DFT results

r2SCAN + SOC predicts that holes in SrErCuS3 (Cmcm) has a maximum PF/τ at 300 K of 9.4 ×10¹⁰ W/(m K² s), a maximum PF/τ at 600 K of 24 ×10¹⁰ W/(m K² s) and a maximum PF/τ at 900 K of 34 ×10¹⁰ W/(m K² s). r2SCAN + SOC predicts that electrons in BN (Fmm2) has a maximum PF/τ at 300 K of 5.4 ×10¹⁰ W/(m K² s), a maximum PF/τ at 600 K of 15 ×10¹⁰ W/(m K² s) and a maximum PF/τ at 900 K of 29 ×10¹⁰ W/(m K² s). HSE06 + SOC predicts that free holes in orthorhombic AgBrHgS (Pmma) has a maximum PF/τ at 300 K of 22 ×10¹⁰ W/(m K² s), a maximum PF/τ at 600 K of 31 ×10¹⁰ W/(m K² s) and a maximum PF/τ at 900 K of 33 ×10¹⁰ W/(m K² s). HSE06 + SOC predicts that free holes in orthorhombic CrMgO4 (Cmcm) has a peak thermoelectric power factor per relaxation time at 300 K for a thermopower magnitude of 100 μV/K or more of 11 ×10¹⁰ W/(m K² s). r2SCAN + SOC predicts that electrons in the conduction band of orthorhombic AuITe2 (Pmma) (remark: The undoped crystal's own electrons and holes change the coefficient by 10 μV/K or more up to 10²⁰ per cm³ at 300 K, up to 10²¹ at 600 K and up to 10²¹ at 900 K, and the second set's often at heavier doping and lower temperature too. Those values, of which some even have their sign reversed, hang on the overlap, and on giving electrons and holes the same relaxation time. r2SCAN can close a real gap. HSE06 gives these bands no gap) has a maximum PF/τ at 300 K of 1.5 ×10¹⁰ W/(m K² s), a maximum PF/τ at 600 K of 7.9 ×10¹⁰ W/(m K² s) and a maximum PF/τ at 900 K of 14 ×10¹⁰ W/(m K² s). HSE06 + SOC gives electrons in the conduction band of tetragonal AgCuIn2Te4 (I-42m) a peak thermoelectric power factor per relaxation time at 300 K for a thermopower magnitude of 100 μV/K or more of 1.2 ×10¹⁰ W/(m K² s) and a peak thermoelectric power factor per relaxation time at 600 K for a thermopower magnitude of 100 μV/K or more of 12 ×10¹⁰ W/(m K² s). HSE06 + SOC predicts that electrons in the conduction band of cubic ordered ZnSe0.25S0.75 (P-43m) has a maximum PF/τ at 300 K of 1.8 ×10¹⁰ W/(m K² s), a maximum PF/τ at 600 K of 4.8 ×10¹⁰ W/(m K² s) and a maximum PF/τ at 900 K of 8.6 ×10¹⁰ W/(m K² s). r2SCAN + SOC predicts that free holes in monoclinic F6Sn2Sr (C2/c) has a maximum PF/τ at 300 K of 14 ×10¹⁰ W/(m K² s), a maximum PF/τ at 600 K of 18 ×10¹⁰ W/(m K² s) and a maximum PF/τ at 900 K of 20 ×10¹⁰ W/(m K² s).